First-principles data

| Crystal | Symmetry | System | Functional | Remark | Energy relative to the unstrained structure [meV atom⁻¹] | Mean in-plane stress (negative in compression) [GPa] |
|---|---|---|---|---|---|---|
| HfMgO$_{6}$ScY | No. 146 | -2.4% equibiaxial strain in (0001) | r²SCAN | - | 15.95 | -8.917 |
| CaGe2O5 | P-1 | -2.25% biaxial strain in the (001) plane | rigid-ion Morse (force field) | doubtful | 10.05 | -6.311 |